Calculated properties

- YCoRhSi₂ in I4̄m2: r2SCAN unscreened Drude plasma energy 4.09 eV, smallest principal Drude plasma energy ħω_p 3.48 eV, lowest plasmon frequency 17.23 eV, quasi-static Q_LSPR (−ε1/ε2) at 633 nm 0.22, solar absorptance of an opaque sample 44 %, visible transmittance T_vis at a film thickness of 10 nm 35 %
- Cd₃Te₂S in P3m1, Cl dopant on a S site: the study of a defect (r²SCAN+rVV10, against HSE06's band edges) E_f(defect) at EF = (EV + EC)/2 for the most favorable chemical potentials -0.03 eV, formation energy of the defect on its preferred site (Fermi level at midgap, most favourable chemical potentials) -0.03 eV
- Pu₂Pt₂In in P4/mbm: r2SCAN mean net atomic charge of Pu from Bader analysis 1.40 e, mean net atomic charge of Pt from Bader analysis -1.37 e, mean net atomic charge of In from Bader analysis -0.06 e
- FeVO₃ in C2/m: r2SCAN crystallographic density Dx 5.04 g/cm3, decomposition energy ΔEd (compound minus competing phases) 43 meV atom⁻¹, cohesive energy (E_coh) 5.72 eV atom⁻¹